Simulation summary

r2SCAN+D3(BJ) gives the zirconium tantalum tin telluride ZrTaSn<sub>2</sub>Te<sub>8</sub> in P2/m, #10 a unit-cell volume (12 atoms) of 379.4 Å³. r2SCAN predicts that TaYN<sub>2</sub>O in Fmmm, #69 has a conventional cell volume of 491.5 Å³ and a number of formula units Z of 8. r2SCAN predicts that Cd<sub>4</sub>PbTe<sub>2</sub>Se<sub>3</sub> in Cm, #8 has a cell volume V of 654.7 Å³, a number of formula units Z of 2 and a volume per atom of 32.73 Å³. EAM (force field) predicts that Ta<sub>5</sub>W<sub>3</sub> intermetallic in Im-3m, #229 has a unit cell volume (Z = 2) of 272.8 Å³. PBEsol predicts that Mn3Sn in P63/mmc has a volume of the conventional unit cell of 106.0 Å³, a number of atoms in the cell of 8 and a volume per atom of 13.25 Å³. r2SCAN gives YAsO<sub>3</sub> in R3m, #160 a cell volume V (hexagonal axes, 15 atoms) of 260.7 Å³. LDA gives Ge<sub>3</sub>C in P3m1, #156 a cell volume (4 atoms) of 65.00 Å³ and a volume per atom of 16.25 Å³. PBEsol gives Cu<sub>7</sub>Cd intermetallic in Fm-3m, #225 a volume of the conventional unit cell of 394.5 Å³ and a number of formula units Z of 4. HSE06 gives InGaAl₂Sb₄ in Cm, No. 8 a unit-cell volume of 489.4 Å³ and a number of formula units Z of 2. MACE-MPA-0 (machine-learned potential) gives hexagonal diamond elemental silicon in P6<sub>3</sub>/mmc, #194 a unit cell volume of 82.26 Å³ and a number of atoms in the cell of 4. r2SCAN+SOC predicts that Hf₂PbN in P6₃/mmc, No. 194 has a volume of the conventional unit cell of 137.2 Å³ and a number of atoms in the cell of 8. r2SCAN gives the tantalum tungsten boride TaW<sub>2</sub>B<sub>2</sub> in P4/mbm, #127 a volume of the conventional unit cell (Z = 2) of 118.2 Å³. PET-OMAD-S (machine-learned potential) predicts that tungsten digermanide in I4/mmm, #139 has a unit-cell volume (Z = 2) of 89.41 Å³. rVV10 gives Pb<sub>2</sub>NH in P-3m1, #164 a cell volume of 73.68 Å³, a number of atoms in the cell of 4 and a volume per atom of 18.42 Å³. r2SCAN gives the scandium indium nitride ScInN<sub>2</sub> in P4/nmm, #129 a unit cell volume of 96.72 Å³ and a number of formula units Z of 2. vdW-DF2 gives auric chloride in P2<sub>1</sub>/c, #14 a unit cell volume (Z = 4) of 459.8 Å³ and a volume per atom of 28.74 Å³. r2SCAN gives SrMgAg<sub>2</sub>Ga<sub>2</sub> intermetallic in P-3m1, #164 a unit cell volume of 131.5 Å³ and a number of formula units Z of 1. r2SCAN gives PdRbCsBr<sub>5</sub>Cl in Imm2, #44 a conventional cell volume (Z = 2) of 588.6 Å³. PET-OMat-S (machine-learned potential) predicts that the strontium titanium tantalum oxide Sr<sub>2</sub>TiTaO<sub>6</sub> in P4/mmm, #123 has a volume of the conventional unit cell of 129.5 Å³ and a number of atoms in the cell of 10. PBEsol gives Ni<sub>4</sub>Au<sub>2</sub>Cu<sub>2</sub>Ag intermetallic in Cm, #8 a cell volume V (Z = 2) of 229.7 Å³. MACE-MPA-0 (machine-learned potential) gives the calcium lead niobium oxide CaPbNb<sub>2</sub>O<sub>6</sub> in P4/mmm, #123 a volume of the unit cell of 134.8 Å³ and a number of atoms in the cell of 10. r2SCAN+rVV10 predicts that Nb<sub>2</sub>WS<sub>2</sub>Se<sub>4</sub> in P3m1, #156 has a cell volume (9 atoms) of 186.0 Å³ and a volume per atom of 20.67 Å³. r2SCAN predicts that SrLa<sub>3</sub>Bi<sub>2</sub> intermetallic in Immm, #71 has a unit cell volume of 424.1 Å³ and a number of atoms in the cell of 12. r2SCAN predicts that the sodium lithium yttrium hydride Na<sub>2</sub>LiYH<sub>6</sub> in P2<sub>1</sub>/c, #14 has a unit cell volume of 265.2 Å³, a number of formula units Z of 2 and a volume per atom of 13.26 Å³. r2SCAN+rVV10 predicts that K<sub>6</sub>H<sub>4</sub>S in Cmcm, #63 has a cell volume V of 1098 Å³ and a number of atoms in the cell of 44. PBEsol predicts that BaAg2Si2 in I4/mmm has a unit-cell volume (10 atoms) of 208.7 Å³. r2SCAN predicts that potassium chromate(V) in I-42m, #121 has a unit cell volume of 290.9 Å³ and a number of atoms in the cell of 16. PET-OMat-S (machine-learned potential) predicts that fluorite CdF2 in Fm-3m has a unit cell volume (Z = 4) of 165.6 Å³. PBEsol predicts that the calcium arsenide CaAs in Fm-3m, #225 has a unit cell volume (Z = 4) of 207.8 Å³. LDA predicts that platinum diarsenide in Pa-3, #205 has a volume of the conventional unit cell (12 atoms) of 210.0 Å³ and a volume per atom of 17.50 Å³. PET-OMat-S (machine-learned potential) gives ordered Cs<sub>2</sub>K<sub>0.5</sub>Na<sub>0.5</sub>As in P-6m2, #187 a volume of the unit cell of 356.1 Å³, a number of atoms in the cell of 8 and a volume per atom of 44.51 Å³. PBE gives ordered PbSe<sub>0.5</sub>S<sub>0.5</sub> in P4/mmm, #123 a volume of the conventional unit cell (4 atoms) of 114.0 Å³.